DFT results

compound; space group; system; functional; result
Sc2CdO4; R3m; -; r²SCAN; formation enthalpy -3.01 eV per atom
cubic Sc3InN (100)/cubic CaS (100) stack; -; -; r2SCAN+rVV10; "minimum atom–atom distance between film and substrate 2.82 angstrom; interface dipole Δ 1.30 eV"
NbCd3; Pm-3m; in the NbIr3 lattice; GGA-PBEsol; "e-ph coupling constant 0.095; mean free path of electrons at 300 K 30.50 nm"
Pd7O8; Pm-3; -; HSE; calculated energy gap for one spin direction 0.85 eV